compound	space group	system	method	result	experiment
W2RhB2	Immm	-	r2SCAN meta-GGA	E_hull 10 meV per atom; crystal binding energy relative to isolated atoms 7.11 eV atom⁻¹; N(E_F) 0.33 per eV per atom; bare Sommerfeld coefficient 3.90 mJ/(mol K²); crystallographic density D_x 14.69 g/cm³; formation energy with SOC -0.337 eV atom⁻¹	-
VZnCu₂S₄	I4̄2m	same cell size and shape as Cu₂ZnSnS₄	PBEsol+DMFT	γ_el 36.536 mJ/(mol K²)	-
ordered MoAs₀.₅P₀.₅	Pmm2	-	PBEsol+DMFT	γ_el 2.248 mJ/(mol K²)	-
Pt₂ZrSc₂	P4/mbm	-	r2SCAN meta-GGA	E_hull 102 meV per atom; crystal binding energy relative to isolated atoms 6.03 eV atom⁻¹; N(E_F) 0.88 per eV per atom; bare Sommerfeld coefficient 10.40 mJ/(mol K²); crystallographic density D_x 9.62 g/cm³; formation energy with SOC -1.003 eV atom⁻¹	-
V5S6	P-31c	-	r2SCAN meta-GGA	E_hull 0.0 meV per atom; crystal binding energy relative to isolated atoms 5.05 eV atom⁻¹; N(E_F) 0.20 per eV per atom; bare Sommerfeld coefficient 5.3 mJ/(mol K²); crystallographic density D_x 4.13 g/cm³	-
AgTlFr₂I₆	Fm3̄m	-	r2SCAN+rVV10	E_hull 9 meV per atom; N(E_F) 0.28 per eV per atom; bare Sommerfeld coefficient 6.7 mJ/(mol K²); crystallographic density D_x 5.99 g/cm³; formation energy with SOC -0.906 eV atom⁻¹	-
Tb2SiO4Se	Pbcm	-	r2SCAN meta-GGA	S_vib(50 K) 16.0 J/(mol K); S_vib(100 K) 53.6 J/(mol K); S_vib(200 K) 122.4 J/(mol K); S_vib(298 K) 177.6 J/(mol K); S_vib(600 K) 295.2 J/(mol K); S_vib(1000 K) 391.2 J/(mol K)	-
PtNbTi₂	Ama2	-	r2SCAN meta-GGA	E_hull 0.0 meV per atom; crystal binding energy relative to isolated atoms 6.02 eV atom⁻¹; N(E_F) 0.59 per eV per atom; bare Sommerfeld coefficient 5.56 mJ/(mol K²); crystallographic density D_x 9.75 g/cm³; formation energy with SOC -0.660 eV atom⁻¹	-
FeY₂C₂	C2/m	-	PBEsol+DMFT	γ_el 19.290 mJ/(mol K²)	-
BiAu₂BaAs	P2₁/m	-	r2SCAN+rVV10	E_hull 38 meV per atom; crystal binding energy relative to isolated atoms 3.70 eV atom⁻¹; N(E_F) 0.25 per eV per atom; bare Sommerfeld coefficient 3.00 mJ/(mol K²); crystallographic density D_x 10.59 g/cm³; formation energy with SOC -0.598 eV atom⁻¹	-
Fe8Al2Si	C2/m	-	r2SCAN meta-GGA	E_hull 41 meV per atom; crystal binding energy relative to isolated atoms 4.64 eV atom⁻¹; N(E_F) 0.58 per eV per atom; bare Sommerfeld coefficient 15.2 mJ/(mol K²); crystallographic density D_x 6.66 g/cm³	-
SnO2	Fddd	-	r2SCAN meta-GGA	average linear thermal expansion coefficient at 300 K 2.585 ×10⁻⁶ K⁻¹; average Grüneisen parameter at 300 K 0.565; heat capacity at 300 K under constant pressure 55.68 J/(mol K); entropy S at T = 298.15 K 54.93 J/(mol K)	SnO2 (P42/mnm): Grüneisen parameter = 0.88, standard entropy = 49.01 J/(mol K) (298 K); SnO2 (phase not stated): linear thermal expansion coefficient = 4 10⁻⁶/K (approximate, below 300 C); SnO2 (tetragonal, P42/mnm): heat capacity = 52.6 J/(mol K) (298 K)
SnScY₂C	P4/mmm	-	r2SCAN meta-GGA	E_hull 19 meV per atom; crystal binding energy relative to isolated atoms 5.43 eV atom⁻¹; N(E_F) 0.47 per eV per atom; bare Sommerfeld coefficient 5.50 mJ/(mol K²); crystallographic density D_x 5.39 g/cm³; formation energy with SOC -0.801 eV atom⁻¹	-
Zn₂ZrSc	P4/mmm	-	r2SCAN meta-GGA	E_hull 7 meV per atom; crystal binding energy relative to isolated atoms 3.52 eV atom⁻¹; N(E_F) 0.61 per eV per atom; bare Sommerfeld coefficient 5.80 mJ/(mol K²); crystallographic density D_x 6.03 g/cm³	-
L21 SnCo₂Nb	-	-	PBEsol+DMFT	γ_el 31.720 mJ/(mol K²)	-
Ca3CrN3	Cmcm	-	PBEsol+DMFT	γ_el 22.631 mJ/(mol K²)	-
Ga₂Co₂LaB	P4/mmm	shear strain of +3.38% between the [100] and [001] directions	PBEsol+DMFT	γ_el 31.854 mJ/(mol K²)	-
alpha-Ta5Si3	I4/mcm	-	r2SCAN meta-GGA	isochoric heat capacity C_V at T = 50 K 42.4 J/(mol K); isochoric heat capacity C_V at T = 100 K 100.8 J/(mol K); isochoric heat capacity C_V at T = 200 K 155.2 J/(mol K); isochoric heat capacity C_V at T = 298 K 176.0 J/(mol K); isochoric heat capacity C_V at T = 600 K 192.8 J/(mol K); isochoric heat capacity C_V at T = 1000 K 196.8 J/(mol K)	heat capacity = 181.34 J/(mol K) (298.15 K)
Zr11Co4Cu9	Cmmm	-	r2SCAN meta-GGA	E_hull 66 meV per atom; crystal binding energy relative to isolated atoms 5.01 eV atom⁻¹; N(E_F) 0.77 per eV per atom; bare Sommerfeld coefficient 43.9 mJ/(mol K²); crystallographic density D_x 7.60 g/cm³	-
Al₂PtPd₃La₂	P3m1	-	r2SCAN meta-GGA	E_hull 17 meV per atom; crystal binding energy relative to isolated atoms 5.12 eV atom⁻¹; N(E_F) 0.49 per eV per atom; bare Sommerfeld coefficient 9.28 mJ/(mol K²); crystallographic density D_x 8.44 g/cm³; formation energy with SOC -0.980 eV atom⁻¹	-
La2Pd4Sn3Sb	P-4m2	-	r2SCAN meta-GGA	E_hull 46 meV per atom; crystal binding energy relative to isolated atoms 4.52 eV atom⁻¹; N(E_F) 0.58 per eV per atom; bare Sommerfeld coefficient 13.6 mJ/(mol K²); crystallographic density D_x 8.57 g/cm³; formation energy with SOC -0.862 eV atom⁻¹	-
ordered Hf₀.₂₅Zr₀.₇₅Fe₂	R3m	-	r2SCAN meta-GGA	E_hull 1 meV per atom; crystal binding energy relative to isolated atoms 5.28 eV atom⁻¹; N(E_F) 0.55 per eV per atom; bare Sommerfeld coefficient 3.90 mJ/(mol K²); crystallographic density D_x 8.40 g/cm³; formation energy with SOC -0.214 eV atom⁻¹	-
Ir₂MgSc	P4/mmm	-	r2SCAN meta-GGA	E_hull 11 meV per atom; crystal binding energy relative to isolated atoms 5.76 eV atom⁻¹; N(E_F) 0.32 per eV per atom; bare Sommerfeld coefficient 3.04 mJ/(mol K²); crystallographic density D_x 12.06 g/cm³; formation energy with SOC -0.737 eV atom⁻¹	-
Co₄MgAs₂	P4₂/mnm	-	r2SCAN meta-GGA	E_hull 164 meV per atom; crystal binding energy relative to isolated atoms 3.87 eV atom⁻¹; N(E_F) 0.60 per eV per atom; bare Sommerfeld coefficient 9.80 mJ/(mol K²); crystallographic density D_x 7.29 g/cm³	-
Ti₂TaHfO₈	C2/m	-	PBEsol+DMFT	γ_el 35.05 mJ/(mol K²)	-
SbVS₄	C2/m	-	PBEsol+DMFT	γ_el 29.988 mJ/(mol K²)	-
KAl₃S₂O₁₄H₆	R3̄m	-	r2SCAN meta-GGA	isochoric heat capacity C_V at T = 50 K 34 J/(mol K); isochoric heat capacity C_V at T = 100 K 114 J/(mol K); isochoric heat capacity C_V at T = 200 K 260 J/(mol K); isochoric heat capacity C_V at T = 298 K 361 J/(mol K); isochoric heat capacity C_V at T = 600 K 504 J/(mol K); isochoric heat capacity C_V at T = 1000 K 567 J/(mol K)	heat capacity = 745.17 J/(mol K) for K2Al6(OH)12(SO4)4 (alunite, 298.15 K)
Rh₃SbTe	Cmcm	temperature: 300	PET-OMat, anharmonic (SCPH), at 300 K, on a structure that the potential relaxed and DFT didn't	SCPH atomic volume at 300 K using a machine learning interatomic potential 18.27 Å³ per atom; S_vib (300 K, SCPH, MLIP) 189.0 J/(mol K)	-
V₆C₃N	R3	-	PBEsol+DMFT	γ_el 24.33 mJ/(mol K²)	-
WLiNa₃O₅	P1̄	-	r2SCAN meta-GGA	isochoric heat capacity C_V at T = 50 K 24 J/(mol K); isochoric heat capacity C_V at T = 100 K 78 J/(mol K); isochoric heat capacity C_V at T = 200 K 157 J/(mol K); isochoric heat capacity C_V at T = 298 K 195 J/(mol K); isochoric heat capacity C_V at T = 600 K 233 J/(mol K); isochoric heat capacity C_V at T = 1000 K 243 J/(mol K)	-
rock-salt LuS	-	-	r2SCAN meta-GGA	E_hull 0.0 meV per atom; crystal binding energy relative to isolated atoms 5.71 eV atom⁻¹; N(E_F) 0.41 per eV per atom; bare Sommerfeld coefficient 1.92 mJ/(mol K²); crystallographic density D_x 8.92 g/cm³	-
AlBaGe	P6̄m2	-	r2SCAN+rVV10, harmonic	high-to-low edge ratio of the lowest-lying vibrational band gap at the r2SCAN level (1 if no gap opens) 1.57; ZPVE (r²SCAN) 27.6 meV per atom; vibrational entropy S_vib at 298 K (r2SCAN) 118.5 J/(mol K)	-